- Cd5OS4 in #119: r2SCAN energy above the convex hull 48 meV atom⁻¹, energy of cohesion 2.85 eV per atom, crystallographic density Dx 5.07 g/cm³
- Tm2Te5O13 in P-1: r²SCAN+rVV10 (remark: 4f levels left out) energy above the convex hull 3 meV atom⁻¹, crystallographic density Dx 6.70 g/cm³, SOC-corrected formation energy -1.928 eV per atom
- HfGeSe3 in #62: r²SCAN+rVV10 energy above the convex hull 14 meV atom⁻¹, energy of cohesion 4.78 eV per atom, crystallographic density Dx 6.24 g/cm³, SOC-corrected formation energy -1.008 eV per atom
- RbGdP4O12 in #14: r2SCAN energy above the convex hull 0.0 meV atom⁻¹, energy of cohesion 5.57 eV per atom, crystallographic density Dx 3.78 g/cm³